- AuYBaTeSe2 in Cmcm, #63: r2SCAN+rVV10 minimum Au–Se interatomic distance 2.62 Å, minimum Au–Te interatomic distance 2.77 Å, minimum Y–Se interatomic distance 2.92 Å, minimum Ba–Se interatomic distance 3.35 Å
- Ni16Zr3Lu5As12 in P-62m, #189: DFT (r2SCAN) minimum Ni–As interatomic distance 2.24 Å, minimum Zr–As interatomic distance 2.65 Å, minimum Lu–As interatomic distance 2.90 Å
- Al4IrSrSi2 in P4/mmm, #123: DFT (r2SCAN) Si–Si nearest-neighbor distance 2.40 Å, minimum Ir–Al interatomic distance 2.52 Å, minimum Sr–Si interatomic distance 3.21 Å
- InAuMnTe3 in Pnma, #62: r2SCAN+rVV10 minimum Au–Te interatomic distance 2.62 Å, minimum Mn–Te interatomic distance 2.75 Å, minimum Au–In interatomic distance 2.81 Å